Calculated properties

With r2SCAN, we obtain for Mg2Pd2Pt4B (I4/mmm) a real relative permittivity (n² − k²) at 633 nm of -13 and an optical dielectric constant (imaginary part, 633 nm) of 31. With r2SCAN, we obtain for CsRb2AgF4 (Cmcm) a non-SOC r2SCAN band gap of 3.31 eV. With r2SCAN, we obtain for Sc3Ni2IrAl3 (P-62m) an imaginary part of the dielectric constant due to interband transitions at 0.5 eV of 89, an imaginary part of the dielectric constant due to interband transitions at 0.75 eV of 70, an imaginary part of the dielectric constant due to interband transitions at 1 eV of 29, an imaginary part of the dielectric constant due to interband transitions at 1.25 eV of 17, an imaginary part of the dielectric constant due to interband transitions at 1.5 eV of 21 and an imaginary part of the dielectric constant due to interband transitions at 2 eV of 20. With r2SCAN, we obtain for Rb2Sn4O7 (P-1) a calculated lowest direct energy gap with spin–orbit effects of 2.03 eV. With PET-MAD-S 1.6 (machine-learned potential), we obtain for wurtzite GaN (P6_3mc) a lowest ω_opt(Γ) (< 0 if imaginary) of 141.6 cm-1. Calculations on Co3Si2 (R-3m) (constrained to the Co3Ge2 lattice) with v2-sregTM yield a density of states N(E) averaged over approximately EF ± 0.2 eV of 0.746 states/eV per atom, a spin polarisation near the Fermi level of -48.52 % and a highest spin moment of any atom of 0.528 μB. With r2SCAN, we obtain for ZrNi2Ga on CdSe(10-10) an interfacial energy of -0.27 J/m2. Calculations on Cs2AuI4 (P4/mmm) with r2SCAN+rVV10 yield a mean atomic volume of 49.2 Å³/atom. With vdW-DF2, we obtain for Sr2ScNbO6 (Fm-3m) an electron effective mass m* of 0.67 m_e. With r2SCAN and r2SCAN+rVV10, we obtain for Rb4In2S5 (P-1) a static k value of 10.7. Calculations on the (10-10) surface of Sn6SiO8 (P63mc) with r2SCAN yield a surface ionization potential (IP) of 5.21 eV. With PBEsol, we obtain for CaMg2Te3 (Immm) a lowest ω_opt(Γ) (< 0 if imaginary) of 62.30 cm-1, an average high-frequency dielectric constant of 8.220 and a long-wavelength index of refraction (isotropic average) of 2.867. Calculations on Ba2Ga2Ge (C2/m) with r2SCAN yield a DOS at the Fermi level of 0.43 per eV per atom. Calculations on Cs3Pb2PaO6 (P-3m1) with r2SCAN yield a me* in the ab plane of 2.4 m_e and an electron effective mass along c of 1.6 m_e. With PET-OMat-S (machine-learned potential), we obtain for LaY3GePTe2 (Pm) a Hill shear modulus of 37.28 GPa, a Hill-averaged Young's modulus of 93.36 GPa, a maximum zone-centre phonon frequency ω_max of the modelled cell of 258.6 cm-1, a mixing energy relative to La4GePTe2 and Y4GePTe2 in the P2/m structure of 4.585 meV atom⁻¹, a Poisson's ratio (Voigt–Reuss–Hill average) of 0.252 and a speed of sound (longitudinal, polycrystalline) of 4.456 km s⁻¹. With r2SCAN, we obtain for Al2C (P-3m1) a real relative permittivity (n² − k²) at 633 nm of 7.4 and an optical dielectric constant (imaginary part, 633 nm) of 12.